(110)-oriented orthorhombic scandium zirconium antimonide Sc3ZrSb4 surface [Cmmm, no. 65], terminated by a half layer of Sc over 2 Sb; r2SCAN+rVV10; tensile surface stress averaged over directions -0.7 N/m
(0001)-oriented Cr2GeC MAX phase surface [P63/mmc, no. 194], terminated by a half layer of Ge over Cr; r2SCAN meta-GGA; tensile surface stress averaged over directions 2.4 N/m
Eu2In [Pnma], (001) surface, ending in Eu over In; r2SCAN meta-GGA; tensile surface stress averaged over directions 0.5 N/m
(21-30)-oriented hexagonal niobium ruthenium boride Nb7Ru6B8 surface [P6/m, no. 175], terminated by Nb (out of Nb3B2) over Ru, a half layer of Nb4B4, B, Ru, Ru, Nb2B2 (out of Nb3B2) and Ru; r2SCAN meta-GGA; tensile surface stress averaged over directions 2.2 N/m